First-principles data

r²SCAN gives Gd3YAl4O12 (gadolinium yttrium aluminum oxide) (No. 6) a TC of 4.6 K, a mean-field critical temperature of 7.2 K, a Curie–Weiss θ of -5.4 K, a magnon bandwidth of 0.76 meV, a spin wave stiffness D of 3.6 meV Å² and an exchange stiffness parameter of 0.05 pJ/m.
r2SCAN+U predicts that ZnCr2GeO6 (R3) has a TC of 35 K, a mean-field critical temperature of 54 K, a Curie–Weiss θ of 54 K, a magnon bandwidth of 22 meV, a spin wave stiffness D of 16 meV Å² and an exchange stiffness parameter of 0.40 pJ/m.
r2SCAN+rVV10 gives Cs2BeCrSe4 (cesium beryllium chromium selenide) (No. 70) a TC of 5.0 K, a mean-field critical temperature of 6.6 K, a Curie–Weiss θ of 6.6 K, a magnon bandwidth of 3.2 meV, a spin wave stiffness D of 15 meV Å² and an exchange stiffness parameter of 0.05 pJ/m.
r2SCAN+U gives CdMn2TiO6 (cadmium manganese titanium oxide) (No. 146) a TC of 135 K, a mean-field critical temperature of 234 K, a Curie–Weiss θ of 207 K, a magnon bandwidth of 65 meV, a spin wave stiffness D of 47 meV Å² and an exchange stiffness parameter of 1.4 pJ/m.
r2SCAN+U predicts that Sr2InMoO6 (strontium indium molybdenum oxide) (No. 14) has a TC of 8.7 K, a mean-field critical temperature of 11 K, a Curie–Weiss θ of 11 K, a magnon bandwidth of 11 meV, a spin wave stiffness D of 30 meV Å² and an exchange stiffness parameter of 0.09 pJ/m.
r²SCAN predicts that BiNiF6 (P312) has a TC of 251 K, a mean-field critical temperature of 304 K, a Curie–Weiss θ of 304 K and a magnon bandwidth of 176 meV.
r²SCAN predicts that the Ni-Rh-Pd compound NiRh2Pd (No. 123) has a TC of 825 K, a mean-field critical temperature of 1180 K, a Curie–Weiss θ of 1170 K and a magnon bandwidth of 1100 meV.
r2SCAN+U predicts that CaZn3V4O12 (P-1) has a TC of 111 K, a mean-field critical temperature of 150 K, a Curie–Weiss θ of 140 K, a magnon bandwidth of 144 meV, a spin wave stiffness D of 200 meV Å² and an exchange stiffness parameter of 1.6 pJ/m.
r²SCAN gives BiCr2TiO8 (bismuth chromium titanium oxide) (No. 65) a TC of 224 K, a mean-field critical temperature of 405 K, a Curie–Weiss θ of 405 K and a magnon bandwidth of 152 meV.